First-principles data

lanthanum tantalate (Cmc2$_1$) | DFT-LDA | unit cell volume (Z = 4) 316.1 Å³
BiAt$_3$ (R-3) | vdW-DF2 | unit cell volume (hexagonal axes, Z = 6) 1251 Å³
Cs2ThBr6 (Fm-3m) | DFT (r2SCAN) | unit cell volume 1449 Å³ | number of atoms in the cell 36
LaRhPdP$_2$ (P4/nmm) | DFT (r2SCAN) | unit cell volume (10 atoms) 175.1 Å³